Calculated properties

* GaB2N3 in R32: rVV10 unit cell volume (hexagonal axes, 36 atoms) 398.3 Å³
* Hf4Pd in I4/mmm: r2SCAN meta-GGA unit cell volume (10 atoms) 206.6 Å³, volume per atom 20.66 Å³